4H-stannic selenide / HSE06 with spin–orbit coupling / σ_a/τ (undoped, 600 K) 0.00071 ×10¹⁸ per Ω m s / σ_a/τ (undoped, 900 K) 0.037 ×10¹⁸ per Ω m s / intrinsic c-axis conductivity per unit relaxation time (σ_c/τ) at T = 600 K 0.00057 ×10¹⁸ per Ω m s / intrinsic c-axis conductivity per unit relaxation time (σ_c/τ) at T = 900 K 0.028 ×10¹⁸ per Ω m s
Sr10Co2Fe3Mo5O30 (P-1) / HSE06 hybrid DFT / maximum magnitude of the atomic-sphere moment μ(Fe) 3.55 Bohr magnetons / maximum magnitude of the atomic-sphere moment μ(Co) 2.63 Bohr magnetons
beta-Cu2P2O7 (C2/m) / r2SCAN and HSE06 / strongest IR peak position 1042 cm⁻¹ / intensity of the strongest infrared line 2333 km/mol / infrared intensity sum 8958 km/mol / highest polar longitudinal optical phonon frequency 1254 cm⁻¹
Hf2Pt3Cu (P4mm), (110) surface / r2SCAN meta-GGA / vacuum work function 4.37 eV
Sr2Hg(BO3)2 (C2/m) / r2SCAN shifted to the HSE06 gap / direct optical absorption onset E_onset at 1 μm⁻¹ 4.14 eV / calculated offset of the absorption onset above the band gap 1.19 eV / direct optical absorption onset E_onset at 10 μm⁻¹ 4.96 eV / α_direct at λ = 589 nm 0.00 per μm / theoretical maximum power conversion efficiency of a 0.5 μm thick solar cell from direct absorption 0.3 %
C9H8AgN5O3S2 (P21) / r2SCAN+rVV10 / energy above hull (E_hull) 398 meV/atom / cohesive energy (E_coh) 4.67 eV/atom / ρ_calc 2.25 g/cm^3
Hf2NiPd (C2/m) / r2SCAN meta-GGA / imaginary part of the interband dielectric function at 3 eV 12 / imaginary part of the interband dielectric function at 5 eV 9.8
In2Ga3AlAs6 (C222), biaxially strained by +3% in the (001) plane, cell otherwise fixed / DFT (PBEsol) / average of the two in-plane principal stresses (tension taken as positive) 3.689 GPa
ZnGa2Sn2 (P4/mbm) / r2SCAN meta-GGA / unscreened intraband plasma energy 7.03 eV / lowest of the three principal unscreened plasma energies 6.76 eV / lowest plasmon excitation energy 13.28 eV / −Re(ε)/Im(ε) at a wavelength of 633 nm 2.2 / opaque-surface solar absorptance α_sol 13 % / visible transmittance T_vis at a film thickness of 10 nm 17 %
Sb2SSe2 (R3m), 2D form, 3L / HSE06+D3 (remark: doubtful) / surface ionisation energy 6.08 eV
β-dimagnesium silicide, (111) surface, 7.3 Å slab / DFT-LDA (remark: doubtful: it includes the strain energy of another functional's geometry) / specific surface energy 0.70 J m⁻²
Ti2RuAl (P4/mmm) / r2SCAN meta-GGA / imaginary part of the interband dielectric function at 3 eV 20 / imaginary part of the interband dielectric function at 5 eV 8.9